At the DFT (r2SCAN) level, Gd₃InO [Pm-3m, #221] (remark: other calculations of this phase find no net moment) shows a total magnetic moment per formula unit of 22.48 μB.